1. rhombohedral YOF [R-3m], interstitial Mo, in the growth that favours it most: r2SCAN with HSE06 band edges (remark: further charges may be stable) formation energy at the VBM for charge state +6 -8.08 eV, formation energy at the VBM for charge state +5 -7.27 eV, formation energy at the VBM for charge state +4 -6.37 eV, formation energy at the VBM for charge state +3 -4.47 eV, formation energy at the VBM for charge state +2 -2.25 eV, formation energy at the VBM for charge state +1 1.76 eV
2. AlYO₃ [Pnma, #62], Mg_Al center, in the growth limit that most favours this defect: r2SCAN with HSE06 band edges (remark: further charges may be stable) formation energy at the VBM for charge state +1 2.00 eV, formation energy at the VBM for charge state -1 2.81 eV
3. PbAs₂O₆ [P3̄1m, #162], Mn_As center, in the growth limit that most favours this defect: r2SCAN with HSE06 band edges (remark: further charges may be stable) formation energy at the VBM for charge state +2 1.99 eV, formation energy at the VBM for charge state -1 1.67 eV, formation energy at the VBM for charge state -2 4.70 eV
4. ZnMgSe₂ [Pmc2₁, #26], magnesium-site vanadium, in the growth limit that most favours this defect: r2SCAN+rVV10 with HSE06 band edges formation energy at the VBM for charge state +3 -0.13 eV, formation energy at the VBM for charge state +2 -0.47 eV, formation energy at the VBM for charge state +1 -0.50 eV, formation energy at the VBM for charge state 0 1.21 eV, formation energy at the VBM for charge state -1 4.50 eV
5. Sn₂Zn₂As₃P [C2, #5], Li_Zn center, in the growth limit that most favours this defect: r2SCAN+rVV10 with HSE06 band edges formation energy at the VBM for charge state 0 0.87 eV, formation energy at the VBM for charge state -1 0.89 eV
6. Tl₂GeSe₃ [P1̄, #2], V_Ge center, in the growth limit that most favours this defect: r2SCAN+rVV10 with HSE06 band edges (remark: further charges may be stable) formation energy at the VBM for charge state +2 0.71 eV, formation energy at the VBM for charge state +1 0.86 eV, formation energy at the VBM for charge state 0 0.97 eV, formation energy at the VBM for charge state -1 2.15 eV, formation energy at the VBM for charge state -2 2.67 eV, formation energy at the VBM for charge state -4 4.90 eV
7. olivine-type Ca₂SiS₄, F_S center, 8d site (0.17, 0.54, 0.27), growth conditions most favorable to the defect: r2SCAN with HSE06 band edges formation energy at the VBM for charge state +1 -0.93 eV, formation energy at the VBM for charge state 0 2.10 eV, formation energy at the VBM for charge state -1 4.78 eV
8. KCuZrSe3 [Cmcm], Mg on Cu's site, in the growth that favours it most: r2SCAN with HSE06 band edges formation energy at the VBM for charge state +1 -0.27 eV, formation energy at the VBM for charge state 0 0.74 eV